- Sr2AlGeP [P21/m], Ni on Al's site, in the growth that favours it most: r2SCAN+rVV10 with HSE06 band edges defect formation energy of the +1 charge state for E_F at the valence band edge 2.35 eV, defect formation energy of the 0 charge state for E_F at the valence band edge 2.42 eV, defect formation energy of the -1 charge state for E_F at the valence band edge 2.79 eV, defect formation energy of the -2 charge state for E_F at the valence band edge 3.58 eV, defect formation energy of the -3 charge state for E_F at the valence band edge 4.71 eV
- HfSnS3 [Pnma, #62], V_Hf, at the defect's most favorable μ limit: r2SCAN+rVV10 with HSE06 band edges (remark: further charges may be stable) defect formation energy of the -4 charge state for E_F at the valence band edge 5.96 eV
- CsYCdSe3 [Cmcm, #63], Cd_Y, at the defect's most favorable μ limit: r2SCAN+rVV10 with HSE06 band edges defect formation energy of the +1 charge state for E_F at the valence band edge 0.80 eV, defect formation energy of the 0 charge state for E_F at the valence band edge 0.86 eV, defect formation energy of the -1 charge state for E_F at the valence band edge 1.67 eV
- Cd2Sn2AsP3 [C2], Cd vacancy, in the growth that favours it most: r2SCAN+rVV10 with HSE06 band edges (remark: further charges may be stable) defect formation energy of the 0 charge state for E_F at the valence band edge 2.17 eV, defect formation energy of the -2 charge state for E_F at the valence band edge 3.08 eV
- ordered In1.75Ga0.25O3 [C2/c, #15], V_O, Wyckoff position 8f (0.13, 0.37, 0.04), at the chemical potential limit most favorable to the defect: r2SCAN with HSE06 band edges (remark: further charges may be stable) defect formation energy of the +2 charge state for E_F at the valence band edge -4.17 eV, defect formation energy of the +1 charge state for E_F at the valence band edge -1.60 eV, defect formation energy of the 0 charge state for E_F at the valence band edge 1.03 eV
- Sr2BN2F [Pnma, #62], F_N, Wyckoff position 4c at (0.32, 0.25, 0.73), growth conditions giving the defect its lowest formation energy: r2SCAN with HSE06 band edges (remark: further charges may be stable) defect formation energy of the +2 charge state for E_F at the valence band edge 0.04 eV, defect formation energy of the +1 charge state for E_F at the valence band edge 1.01 eV, defect formation energy of the 0 charge state for E_F at the valence band edge 1.71 eV
- Cu2ScInO4 [P-3m1, #164], Sn_In, at the defect's most favorable μ limit: r2SCAN with HSE06 band edges (remark: further charges may be stable) defect formation energy of the +1 charge state for E_F at the valence band edge -0.48 eV, defect formation energy of the 0 charge state for E_F at the valence band edge 1.56 eV
- pyrochlore Y2Ge2O7, Zr_Y, at the defect's most favorable μ limit: r2SCAN with HSE06 band edges (remark: further charges may be stable) defect formation energy of the +1 charge state for E_F at the valence band edge -2.77 eV, defect formation energy of the 0 charge state for E_F at the valence band edge 1.74 eV
- CaAs2O6 [P-31m], interstitial As, in the growth that favours it most: r2SCAN with HSE06 band edges defect formation energy of the +5 charge state for E_F at the valence band edge -7.58 eV, defect formation energy of the +4 charge state for E_F at the valence band edge -5.04 eV, defect formation energy of the +3 charge state for E_F at the valence band edge -3.88 eV, defect formation energy of the +2 charge state for E_F at the valence band edge -0.74 eV, defect formation energy of the +1 charge state for E_F at the valence band edge 1.40 eV, defect formation energy of the 0 charge state for E_F at the valence band edge 6.00 eV
- thortveitite-type Y2Si2O7, F_O, Wyckoff 4i, x = 0.38, y = 0, z = 0.71, growth conditions giving the defect its lowest formation energy: r2SCAN with HSE06 band edges defect formation energy of the +1 charge state for E_F at the valence band edge -3.04 eV, defect formation energy of the 0 charge state for E_F at the valence band edge 2.72 eV, defect formation energy of the -1 charge state for E_F at the valence band edge 7.66 eV
- AgPtO2 [P2/m, #10], V_O, site 2m at 0.27 0 0.37, in equilibrium with the phases into which the crystal would decompose: r2SCAN with HSE06 band edges defect formation energy of the 0 charge state for E_F at the valence band edge 1.27 eV, defect formation energy of the -1 charge state for E_F at the valence band edge 2.29 eV, defect formation energy of the -2 charge state for E_F at the valence band edge 3.85 eV
- ZnAl2Te4 [I-4], Al vacancy, site 2b at 0 0 0.5, in the growth that favours it most: r2SCAN+rVV10 with HSE06 band edges (remark: further charges may be stable) defect formation energy of the -3 charge state for E_F at the valence band edge 5.52 eV
- ordered Mg0.5Cd0.5SiP2 [I-4, #82], Dy_Cd, at the defect's most favorable μ limit: r2SCAN with HSE06 band edges defect formation energy of the +1 charge state for E_F at the valence band edge 0.35 eV, defect formation energy of the 0 charge state for E_F at the valence band edge 2.35 eV, defect formation energy of the -1 charge state for E_F at the valence band edge 4.79 eV
- GaTeCl [Pnnm, #58], Mg_Ga, at the defect's most favorable μ limit: r2SCAN+rVV10 with HSE06 band edges (remark: further charges may be stable) defect formation energy of the 0 charge state for E_F at the valence band edge 2.12 eV, defect formation energy of the -1 charge state for E_F at the valence band edge 3.06 eV
- SrZnPF [P4/nmm], F on P's site, in the growth that favours it most: r2SCAN with HSE06 band edges (remark: further charges may be stable) defect formation energy of the +2 charge state for E_F at the valence band edge 1.01 eV, defect formation energy of the +1 charge state for E_F at the valence band edge 1.51 eV, defect formation energy of the 0 charge state for E_F at the valence band edge 1.83 eV
- CaNb2O4 [Pbcm], Nb vacancy, site 4d at 0.16 0.75 0.25, in the growth that favours it most: r2SCAN with HSE06 band edges defect formation energy of the -3 charge state for E_F at the valence band edge 5.79 eV
- Ba2TiOF6 [Cc, #9], V_F, 4a site (0.32, 0.46, 0.05), most favorable growth conditions for the defect: r2SCAN with HSE06 band edges (remark: further charges may be stable; Its formation energy is below zero at every Fermi level, so either the crystal takes up this defect in bulk, or a competing phase that would limit it isn't listed) defect formation energy of the +1 charge state for E_F at the valence band edge -4.38 eV, defect formation energy of the 0 charge state for E_F at the valence band edge -0.18 eV
- SrZn2As2 [P-3m1, #164], V_As, at the defect's most favorable μ limit: r2SCAN with HSE06 band edges (remark: further charges may be stable) defect formation energy of the +3 charge state for E_F at the valence band edge 1.98 eV, defect formation energy of the +2 charge state for E_F at the valence band edge 1.73 eV, defect formation energy of the +1 charge state for E_F at the valence band edge 1.46 eV, defect formation energy of the 0 charge state for E_F at the valence band edge 2.37 eV, defect formation energy of the -1 charge state for E_F at the valence band edge 3.12 eV, defect formation energy of the -2 charge state for E_F at the valence band edge 3.96 eV
- C9H10N4S2 [P-1, #2], O_N, 2i site at (0.39, 0.29, 0.87), in equilibrium with the host's decomposition products: r2SCAN+rVV10 with HSE06 band edges (remark: further charges may be stable) defect formation energy of the +1 charge state for E_F at the valence band edge 0.94 eV, defect formation energy of the 0 charge state for E_F at the valence band edge 2.96 eV, defect formation energy of the -1 charge state for E_F at the valence band edge 4.99 eV
- CdAlSbS [R3m], N on S's site, in the growth that favours it most: r2SCAN+rVV10 with HSE06 band edges defect formation energy of the 0 charge state for E_F at the valence band edge 3.55 eV, defect formation energy of the -1 charge state for E_F at the valence band edge 3.60 eV
- MgZn7O8 [P3m1], interstitial Mg, in the growth that favours it most: r2SCAN with HSE06 band edges (remark: further charges may be stable) defect formation energy of the +2 charge state for E_F at the valence band edge -1.95 eV, defect formation energy of the +1 charge state for E_F at the valence band edge 0.69 eV, defect formation energy of the 0 charge state for E_F at the valence band edge 3.46 eV
- AgIn2AsS2 [I-4m2, #119], Sn_In, at the defect's most favorable μ limit: r2SCAN+rVV10 with HSE06 band edges defect formation energy of the +1 charge state for E_F at the valence band edge -0.33 eV, defect formation energy of the 0 charge state for E_F at the valence band edge 0.46 eV, defect formation energy of the -1 charge state for E_F at the valence band edge 1.75 eV
- ordered CdTe0.5Se0.25S0.25 [I-42m, #121], V_Cd, at the defect's most favorable μ limit: r2SCAN+rVV10 with HSE06 band edges (remark: further charges may be stable) defect formation energy of the +3 charge state for E_F at the valence band edge 1.91 eV, defect formation energy of the +2 charge state for E_F at the valence band edge 1.50 eV, defect formation energy of the +1 charge state for E_F at the valence band edge 2.26 eV, defect formation energy of the 0 charge state for E_F at the valence band edge 1.74 eV, defect formation energy of the -1 charge state for E_F at the valence band edge 2.49 eV, defect formation energy of the -2 charge state for E_F at the valence band edge 3.12 eV
- tetradymite-type Bi2Te2Se, H_i, at the defect's most favorable μ limit: r2SCAN+rVV10 with HSE06 band edges defect formation energy of the +1 charge state for E_F at the valence band edge 1.09 eV, defect formation energy of the 0 charge state for E_F at the valence band edge 1.80 eV, defect formation energy of the -1 charge state for E_F at the valence band edge 2.81 eV
- smithsonite (ZnCO3) [R-3c], In on Zn's site, in the growth that favours it most: r2SCAN with HSE06 band edges (remark: further charges may be stable) defect formation energy of the +1 charge state for E_F at the valence band edge -2.73 eV
- Cu2HgSiTe2Se2 [C2, #5], V_Si, at the defect's most favorable μ limit: r2SCAN+rVV10 with HSE06 band edges defect formation energy of the +2 charge state for E_F at the valence band edge 1.85 eV, defect formation energy of the +1 charge state for E_F at the valence band edge 2.37 eV, defect formation energy of the 0 charge state for E_F at the valence band edge 1.84 eV, defect formation energy of the -4 charge state for E_F at the valence band edge 5.00 eV
- BaGeTeO6 [P-6c2, #188], Sb_Te, at the defect's most favorable μ limit: r2SCAN with HSE06 band edges (remark: further charges may be stable) defect formation energy of the +1 charge state for E_F at the valence band edge 1.93 eV, defect formation energy of the 0 charge state for E_F at the valence band edge 1.66 eV, defect formation energy of the -1 charge state for E_F at the valence band edge 3.44 eV
- Li2Ti6O13 [C2/m, #12], Ti_Li, at the defect's most favorable μ limit: r2SCAN with HSE06 band edges defect formation energy of the +3 charge state for E_F at the valence band edge -8.37 eV, defect formation energy of the +2 charge state for E_F at the valence band edge -6.08 eV
- Sr3As4 [Fdd2, #43], S_As, 16b position, fractional coordinates 0.09, 0.33, 0.48, optimal growth conditions for forming the defect: r2SCAN+rVV10 with HSE06 band edges defect formation energy of the +1 charge state for E_F at the valence band edge 0.80 eV, defect formation energy of the -1 charge state for E_F at the valence band edge 1.84 eV
- Bi2GeO5 [Cmc21, #36], V_O, 8b position, fractional coordinates 0.25, 0.01, 0.72, optimal growth conditions for forming the defect: r2SCAN with HSE06 band edges (remark: further charges may be stable) defect formation energy of the +2 charge state for E_F at the valence band edge -3.51 eV, defect formation energy of the +1 charge state for E_F at the valence band edge -0.73 eV, defect formation energy of the 0 charge state for E_F at the valence band edge 1.71 eV
- C15H12Br2N2O3 [Cc, #9], F_O, 4a site at x = 0.22, y = 0.09, z = 0.71, in equilibrium with the competing phases the host would decompose into: r2SCAN+rVV10 with HSE06 band edges defect formation energy of the 0 charge state for E_F at the valence band edge 1.63 eV, defect formation energy of the -1 charge state for E_F at the valence band edge 4.81 eV
- KInBr3 [P-3, #147], H_i, at the defect's most favorable μ limit: r2SCAN+rVV10 with HSE06 band edges defect formation energy of the +1 charge state for E_F at the valence band edge -0.01 eV, defect formation energy of the 0 charge state for E_F at the valence band edge 2.18 eV, defect formation energy of the -1 charge state for E_F at the valence band edge 4.45 eV